Calculated properties

1. AcCuPu2N4 (Cmcm): r²SCAN average volume per atom 15.0 Å^3/atom